NaLi<sub>3</sub>MoO<sub>5</sub> (Cc)
functional: r2SCAN+rVV10
unit cell volume (Z = 4): 401.2 Å³

CsCeCuS<sub>3</sub> (Cmcm)
functional: r2SCAN+rVV10
unit cell volume (Z = 4): 631.9 Å³
volume per atom: 26.33 Å³